DFT results

Formula & Space group & Functional & Total energy with respect to the P3121 structure [meV atom⁻¹] \\
\hline
beta-cristobalite silicon(IV) oxide & I$\bar{4}$2d, tetragonal & non-SCC DFTB (tight binding) & 1.14 \\